With r²SCAN, we obtain for Zr2Pd2SnGe in Pm an electrons per atom (filled shells, Zr 4d) of 2.9, a band centre from the valence band top (filled shells, Zr 4d) of -2.14 eV, an electrons per atom (filled shells, Pd 4d) of 9.1, a band centre from the valence band top (filled shells, Pd 4d) of -3.98 eV, an electrons per atom (filled shells, Sn 5s) of 1.4 and a band centre from the valence band top (filled shells, Sn 5s) of -7.61 eV. With r2SCAN+U, we obtain for Ce3PuO8 in Cmmm an electrons per atom (filled shells, Ce 5d) of 1.3, a band centre from the valence band top (filled shells, Ce 5d) of -3.38 eV, an electrons per atom (filled shells, Ce 4f) of 0.8, a band centre from the valence band top (filled shells, Ce 4f) of -1.81 eV, an electrons per atom (filled shells, Pu 6d) of 1.3 and a band centre from the valence band top (filled shells, Pu 6d) of -3.44 eV. Calculations on CuScTe2 in P-421m with r2SCAN+rVV10 yield an electrons per atom (filled shells, Cu 3d) of 9.8, a band centre from the valence band top (filled shells, Cu 3d) of -2.39 eV, an electrons per atom (filled shells, Sc 3d) of 1.8, a band centre from the valence band top (filled shells, Sc 3d) of -2.83 eV, an electrons per atom (filled shells, Te 5s) of 1.8 and a band centre from the valence band top (filled shells, Te 5s) of -11.57 eV. With r²SCAN, we obtain for La12Co2Ir5 in C2/m an electrons per atom (filled shells, Ir 5d) of 8.0 and a band centre from the Fermi level (filled shells, Ir 5d) of -2.63 eV. Calculations on C12H18N4O6U in P-1 with r2SCAN+rVV10 yield an electrons per atom (filled shells, N 2p) of 3.2, a band centre from the valence band top (filled shells, N 2p) of -4.37 eV, an electrons per atom (filled shells, H 1s) of 0.6, a band centre from the valence band top (filled shells, H 1s) of -5.32 eV, an electrons per atom (filled shells, U 6d) of 1.7 and a band centre from the valence band top (filled shells, U 6d) of -3.63 eV. Calculations on CaNi2Sn3 in C2/m with r²SCAN yield an electrons per atom (filled shells, Ni 3d) of 9.0, a band centre from the Fermi level (filled shells, Ni 3d) of -1.86 eV, an electrons per atom (filled shells, Sn 5s) of 1.5, a band centre from the Fermi level (filled shells, Sn 5s) of -7.70 eV, an electrons per atom (filled shells, Sn 5p) of 3.0 and a band centre from the Fermi level (filled shells, Sn 5p) of -3.42 eV. Calculations on CaSbS2F in P4/nmm with r2SCAN+rVV10 yield an electrons per atom (filled shells, F 2p) of 5.8 and a band centre from the valence band top (filled shells, F 2p) of -5.89 eV. With r²SCAN, we obtain for MgGaSb in Pnma an electrons per atom (filled shells, Ga 4s) of 1.8, a band centre from the Fermi level (filled shells, Ga 4s) of -5.19 eV, an electrons per atom (filled shells, Ga 4p) of 1.7, an electrons per atom (filled shells, Sb 5s) of 1.6, a band centre from the Fermi level (filled shells, Sb 5s) of -9.92 eV and an electrons per atom (filled shells, Sb 5p) of 4.1. With r²SCAN, we obtain for MgPdAuIn in F-43m an electrons per atom (filled shells, In 5p) of 2.7 and a band centre from the Fermi level (filled shells, In 5p) of -3.52 eV. With r²SCAN, we obtain for Ta2VCo9 in P4/mmm an electrons per atom (filled shells, Ta 5d) of 4.1, a band centre from the Fermi level (filled shells, Ta 5d) of -3.42 eV, an electrons per atom (filled shells, V 3d) of 3.9, a band centre from the Fermi level (filled shells, V 3d) of -2.79 eV, an electrons per atom (filled shells, Co 3d) of 7.9 and a band centre from the Fermi level (filled shells, Co 3d) of -2.18 eV. With r²SCAN, we obtain for TaNiB2 in Pnma an electrons per atom (filled shells, Ta 5d) of 3.9, a band centre from the Fermi level (filled shells, Ta 5d) of -3.95 eV, an electrons per atom (filled shells, Ni 3d) of 8.7, a band centre from the Fermi level (filled shells, Ni 3d) of -2.80 eV, an electrons per atom (filled shells, B 2p) of 2.7 and a band centre from the Fermi level (filled shells, B 2p) of -5.24 eV. Calculations on Rb2TlIrO4 in I-4m2 with r²SCAN yield an electrons per atom (filled shells, Rb 4p) of 5.9, a band centre from the valence band top (filled shells, Rb 4p) of -10.39 eV, an electrons per atom (filled shells, Tl 6s) of 1.8, a band centre from the valence band top (filled shells, Tl 6s) of -4.36 eV, an electrons per atom (filled shells, Tl 6p) of 0.6 and a band centre from the valence band top (filled shells, Tl 6p) of -3.32 eV. Calculations on FeTi5(PO4)6 in P1 with r2SCAN+U yield an electrons per atom (filled shells, O 2p) of 5.0 and a band centre from the valence band top (filled shells, O 2p) of -5.37 eV. With r²SCAN, we obtain for NaBi3O2(AsO4)2 in P1 an electrons per atom (filled shells, As 4p) of 1.2, a band centre from the valence band top (filled shells, As 4p) of -4.83 eV, an electrons per atom (filled shells, O 2p) of 5.0 and a band centre from the valence band top (filled shells, O 2p) of -2.56 eV. Calculations on SnVSbO6 in P-31c with r2SCAN+U yield an electrons per atom (filled shells, Sb 5s) of 0.7, a band centre from the valence band top (filled shells, Sb 5s) of -9.59 eV, an electrons per atom (filled shells, Sb 5p) of 1.0, a band centre from the valence band top (filled shells, Sb 5p) of -6.29 eV, an electrons per atom (filled shells, O 2p) of 5.0 and a band centre from the valence band top (filled shells, O 2p) of -4.14 eV. With r²SCAN, we obtain for Rb3Rh2O4 in Cmcm an electrons per atom (filled shells, Rb 4p) of 5.9, a band centre from the valence band top (filled shells, Rb 4p) of -11.11 eV, an electrons per atom (filled shells, Rh 4d) of 7.5, a band centre from the valence band top (filled shells, Rh 4d) of -2.48 eV, an electrons per atom (filled shells, O 2p) of 5.0 and a band centre from the valence band top (filled shells, O 2p) of -3.54 eV. With r²SCAN, we obtain for YPdGa3 in Pnma an electrons per atom (filled shells, Ga 4p) of 2.1 and a band centre from the Fermi level (filled shells, Ga 4p) of -3.21 eV. With r²SCAN, we obtain for La6Rh4Pd in I-42m an electrons per atom (filled shells, Pd 4d) of 9.2 and a band centre from the Fermi level (filled shells, Pd 4d) of -3.69 eV. With r²SCAN, we obtain for Li4RhPdTl2 in P-4m2 an electrons per atom (filled shells, Rh 4d) of 8.6, a band centre from the Fermi level (filled shells, Rh 4d) of -1.84 eV, an electrons per atom (filled shells, Pd 4d) of 9.5, a band centre from the Fermi level (filled shells, Pd 4d) of -2.85 eV, an electrons per atom (filled shells, Tl 6s) of 1.4 and a band centre from the Fermi level (filled shells, Tl 6s) of -7.21 eV. With r²SCAN, we obtain for GdCoAl5 in P4/mmm an electrons per atom (filled shells, Gd 5d) of 2.9, a band centre from the Fermi level (filled shells, Gd 5d) of -2.61 eV, an electrons per atom (filled shells, Gd 4f) of 7.0, a band centre from the Fermi level (filled shells, Gd 4f) of -4.71 eV, an electrons per atom (filled shells, Co 3d) of 8.1 and a band centre from the Fermi level (filled shells, Co 3d) of -1.89 eV. With r²SCAN, we obtain for SiO2 (silicon dioxide) in Imma an electrons per atom (filled shells, Si 3p) of 0.9, a band centre from the valence band top (filled shells, Si 3p) of -4.78 eV, an electrons per atom (filled shells, O 2p) of 5.2 and a band centre from the valence band top (filled shells, O 2p) of -2.90 eV. With r²SCAN, we obtain for Cd6PdO8 in Fm-3m an electrons per atom (filled shells, Cd 4d) of 9.9, a band centre from the valence band top (filled shells, Cd 4d) of -7.05 eV, an electrons per atom (filled shells, Pd 4d) of 7.9, a band centre from the valence band top (filled shells, Pd 4d) of -3.68 eV, an electrons per atom (filled shells, O 2p) of 5.2 and a band centre from the valence band top (filled shells, O 2p) of -2.69 eV. With r²SCAN, we obtain for HgRhPuO6 in P-31c an electrons per atom (filled shells, Pu 5f) of 4.8, a band centre from the valence band top (filled shells, Pu 5f) of -2.61 eV, an electrons per atom (filled shells, O 2p) of 4.6 and a band centre from the valence band top (filled shells, O 2p) of -3.82 eV. Calculations on La2Ir4GeAs3 in P-4m2 with r²SCAN yield an electrons per atom (filled shells, Ge 4s) of 1.4, a band centre from the Fermi level (filled shells, Ge 4s) of -9.31 eV, an electrons per atom (filled shells, Ge 4p) of 2.7, a band centre from the Fermi level (filled shells, Ge 4p) of -3.89 eV, an electrons per atom (filled shells, As 4s) of 1.5 and a band centre from the Fermi level (filled shells, As 4s) of -12.35 eV.